First-principles data

monolayer WSi2N4 on TaN(110) was studied in r2SCAN+rVV10 with HSE06 band edges (remark: the sheet didn't stay whole; this method failed a lab check: a barrier's change between two contacts, against spectra), where its electron barrier equals 0.569 eV and its hole barrier equals 2.13 eV.
orthorhombic Ru2Si(010) deposited on vacancy-ordered double perovskite Cs2ZrCl6(110) was studied in r2SCAN+rVV10 with HSE06 band edges (remark: this method failed a lab check: a barrier's change between two metals on one substrate), where its electron barrier equals 0.727 eV and its hole barrier equals 4.20 eV.
the Mg2Y/InAlP2(110) metal-semiconductor junction was studied in r2SCAN with HSE06 band edges (remark: this method failed its lab check), where its electron barrier equals 0.79 eV and its hole barrier equals 1.44 eV.
Within r2SCAN+rVV10 with HSE06 band edges, tetragonal TiAlN2(001) [rock salt (100)] deposited on rock-salt MgO(100), lattice match 2 (remark: this method failed a lab check: a barrier's change between two metals on one substrate) is found to have an electron barrier of 2.00 eV and a hole barrier of 4.70 eV.
Fm-3m La(100) on Pa-3 PtAs2(100) was studied in r2SCAN+rVV10 with HSE06 band edges (remark: this method failed a lab check: a barrier's change between two metals on one substrate), where its electron barrier equals 0.277 eV.
bcc Na(100) deposited on cubic GaN(110) was studied in r2SCAN+rVV10 with HSE06 band edges (remark: this method failed a lab check: a barrier's change between two metals on one substrate), where its electron barrier equals 0.670 eV and its hole barrier equals 2.33 eV.
Within r2SCAN with HSE06 band edges, Ca on BAs(001) (remark: this method failed a lab check: a barrier's change between two contacts on one III–V crystal; this method failed a lab check: a barrier's change between two nitrides or other such compounds on Si or Ge) is found to have an electron barrier of 1.17 eV and a hole barrier of 0.59 eV.
a Ca2N contact to ML ZrS2 was studied in r2SCAN+rVV10 with HSE06 band edges (remark: this method failed a lab check: a barrier's change between two contacts, against spectra), where its electron barrier equals 0.276 eV and its hole barrier equals 1.71 eV.
Within r2SCAN+rVV10 with HSE06 band edges, R-3m SrSn2As2(0001) on P42/mnm GeO2(100) (remark: this method failed a lab check: a barrier's change between two metals on one substrate) is found to have an electron barrier of -0.17 eV and a hole barrier of 3.92 eV.
Within r2SCAN+rVV10 with HSE06 band edges, a TiS2 contact to ML WS2 (remark: this method failed a lab check: a barrier's change between two contacts, against spectra) is found to have an electron barrier of 1.90 eV and a hole barrier of 0.166 eV.
Within r2SCAN+rVV10 with HSE06 band edges, hexagonal Sm(0001) deposited on 4H SiC(0001)A (remark: this method failed a lab check: a barrier's change between two metals on one substrate; 4f levels left out) is found to have an electron barrier of 1.70 eV and a hole barrier of 1.45 eV.
Pm-3m PrCd(100) on P-3m1 CaZn2P2(10-11) was studied in r2SCAN+rVV10 with HSE06 band edges (remark: this method failed a lab check: a barrier's change between two metals on one substrate; 4f levels left out), where its electron barrier equals 0.47 eV and its hole barrier equals 1.02 eV.